Simulation summary

BaGaF<sub>5</sub> (#19) by r2SCAN -> magnetic moment 0.00 μB per formula unit
SrZnGa2S5 (R-3c) by r2SCAN -> magnetic moment 0.00 μB per formula unit
Gd3Cu2Al3O12 (Ia-3d) by r2SCAN+U (remark: the magnetic order is undecided) -> total magnetic moment per formula unit 0.00 μB
ZrTc<sub>4</sub>Ge<sub>2</sub> (#166) by r2SCAN (remark: the magnetic order is undecided) -> magnetic moment 1.39 μB per formula unit
CdGa3As3Te (P63mc) by r2SCAN -> total spin moment 0.00 μB/formula unit
Heusler DyPd2In by PBEsol (remark: other calculations of this phase find no net moment) -> magnetic moment 4.85 μB per formula unit
sulphotsumoite (Bi<sub>3</sub>Te<sub>2</sub>S) by r2SCAN+rVV10 -> magnetic moment 0.00 μB per formula unit
CuAsTe (C2/c) by r2SCAN+rVV10 -> net magnetic moment 0.00 μB/formula unit
Ac<sub>4</sub>CuO<sub>7</sub> (#12) by r2SCAN+U -> magnetic moment 0.00 μB/formula unit
Mn<sub>2</sub>OCl<sub>4</sub> (#2) by r2SCAN -> magnetic moment 0.00 μB/formula unit
Fe<sub>5</sub>Pt<sub>2</sub>PdNi<sub>2</sub> (#123) by BLYP (remark: another spin order may be lower) -> total magnetic moment 16.19 μB per formula unit
KMnTe2 (I-4m2) by r2SCANh -> net magnetic moment 4.0 μB per formula unit
Sc<sub>4</sub>CuGa<sub>3</sub> (#38) by r2SCAN -> net magnetic moment 1.31 μB per formula unit
Y<sub>2</sub>Mg<sub>4</sub>C<sub>3</sub>Se (#2) by r2SCAN -> net moment 0.00 μB/formula unit
Fe<sub>2</sub>P<sub>2</sub>O<sub>7</sub> (#12) by r2SCANh (remark: other calculations of this phase find no net moment) -> total spin moment 8.00 μB per formula unit
MnPt<sub>6</sub>Ni<sub>5</sub> (#123) by PBE (remark: another spin order may be lower) -> net magnetic moment 9.40 μB per formula unit
CaFe2S4 (I4/m) by PBEsol -> total magnetic moment 0.00 μB/formula unit
Fe<sub>2</sub>Ir<sub>3</sub>B (#194) by r2SCAN -> net moment per formula unit 0.00 μB
zircon-type EuCrO<sub>4</sub> by PBEsol+SOC -> total spin moment 6.95 μB per formula unit
Fr<sub>2</sub>CeAgBr<sub>6</sub> (#225) by r2SCAN+U -> net magnetic moment 1.0 μB per formula unit
BaAmO<sub>3</sub> (#74) by r2SCAN -> total spin moment 5.0 μB/formula unit
MgRhF<sub>6</sub> (#148) by PBEsol -> net magnetic moment 1.00 μB/formula unit
eta-Ti<sub>4</sub>Ni<sub>2</sub>O by r2SCAN+rVV10 -> magnetic moment 2.74 μB/formula unit
MgCd7Te16 (P-4) by r2SCAN+rVV10 -> net moment per formula unit 0.00 μB
TiMo<sub>2</sub>C<sub>3</sub> (#166) by r2SCAN -> magnetic moment 0.00 μB per formula unit
Fr<sub>3</sub>Am(PO<sub>4</sub>)<sub>2</sub> (#164) by r2SCAN -> net magnetic moment 0.00 μB per formula unit
Mg6ZnMnO8 (P4/mmm) by r2SCAN+U -> magnetic moment per formula unit 0.00 μB
AgNiTiO<sub>4</sub> (#74) by r2SCAN (remark: another spin order may be lower) -> net moment per formula unit 1.00 μB
BiSbO<sub>3</sub> (#160) by PBE -> net magnetic moment 0.00 μB/formula unit
BeAl<sub>2</sub>Sn<sub>2</sub>N<sub>4</sub> (#4) by r2SCAN+rVV10 -> magnetic moment per formula unit 0.00 μB
CdBe<sub>2</sub>Se<sub>3</sub> (#36) by r2SCAN -> total magnetic moment per formula unit 0.00 μB
W<sub>2</sub>Al (#139) by r2SCAN -> magnetic moment 0.00 μB per formula unit